Calculated properties

InTiAl2Sb4 (I-4, tetragonal)
functional: r²SCAN+SOC
remark: another spin order may be lower
total spin moment: 1.00 μB per formula unit

Ta7Nb8C16Po (P-1)
functional: r²SCAN
total spin moment per formula unit: 0.00 μB

RuCo4Ga3 (P4/mmm)
functional: PBEsol
remark: doubtful; another spin order may be lower
total magnetic moment per formula unit: 1.05 μB

W11TeO36 (P4mm)
functional: HSE06
total spin moment: 0.00 μB per formula unit

CdMn2ZnTe4 (Pm)
functional: PBE
remark: another spin order may be lower
net moment per formula unit: 10.0 μB

BiSbSe2S (P3m1, trigonal)
functional: r²SCAN+rVV10
total spin moment: 0.00 μB per formula unit

NbO2 (P21/c)
functional: r²SCAN+rVV10
magnetic moment per formula unit: 0.00 μB

Mg(OH)2 (Cmc21)
functional: rev-vdW-DF2
total magnetic moment: 0.00 μB per formula unit

Ni2IrCu (P4/mmm)
functional: r²SCAN
magnetic moment per formula unit: 0.00 μB

Fe2TiO4 (Imma, orthorhombic)
functional: rVV10
total spin moment: 0.15 μB per formula unit

Cs2LaGdS4 (P-3m1)
functional: r²SCAN+rVV10
magnetic moment: 0.00 μB per formula unit

VTaO4 (I41md, tetragonal)
functional: PBE
net moment per formula unit: 2.00 μB

Y2Co2In (C2/c, monoclinic)
functional: r²SCAN
magnetic moment per formula unit: 0.00 μB

Sr3In2O5Br2 (I4/mmm, tetragonal)
functional: r²SCAN+rVV10
magnetic moment: 0.00 μB/formula unit

AgNi (Cmmm, orthorhombic)
functional: EV93
net moment: 0.43 μB/formula unit

CeNi2Si2 (I4/mmm, tetragonal)
functional: r²SCAN
total magnetic moment: 0.51 μB per formula unit

HfSBr (R3m, rhombohedral)
functional: optB86b-vdW
remark: the magnetic order is undecided
total spin moment: 0.5 μB per formula unit

Ba2Ag3In2 (Cmcm, orthorhombic)
functional: r²SCAN
magnetic moment per formula unit: 0.00 μB

ZrPtCoAl (F-43m)
functional: r²SCAN
remark: not the ground state
total spin moment: 1.97 μB/formula unit

MnSnSbAsO8 (Cm, monoclinic)
functional: r²SCAN
remark: another spin order may be lower
magnetic moment: 4.99 μB/formula unit

CaPdCoP2 (I-4m2, tetragonal)
functional: PBE
total spin moment per formula unit: 0.00 μB

OsAl (P4/nmm, tetragonal)
functional: r²SCAN
magnetic moment: 0.00 μB/formula unit

NaO2 (Pnnm)
functional: r²SCAN+rVV10
magnetic moment: 0.00 μB/formula unit

BaSiO3 (C2/c, monoclinic)
functional: r²SCAN
total spin moment per formula unit: 0.00 μB